Sn<sub>7</sub>C (P-43m, cubic), [001], [110] shear strain component = +3%
functional: r2SCAN meta-GGA
⟨d<sub>NN</sub>⟩: 2.502 Å
shortest Sn nearest-neighbour distance: 2.305 Å
distance from tin to the furthest atom in its first coordination sphere: 2.842 Å

YAgSi (P63mc), on the lattice of YAgGe
functional: GGA-PBEsol
⟨d<sub>NN</sub>⟩: 2.733 Å
mean bond length between the Si site and its 10 nearest neighbours: 2.972 Å